Calculated properties

compound & space group & theory & result \\
\hline
Nb$_3$Cr$_3$C$_2$N$_4$ & P3m1, No. 156 & MS-B86bl & volume of the unit cell (Z = 1) 119.7 Å³; volume per atom 9.979 Å³ \\
Cd$_2$Al & Cmmm, No. 65 & DFT-r2SCAN & volume of the unit cell (12 atoms) 242.7 Å³; volume per atom 20.22 Å³ \\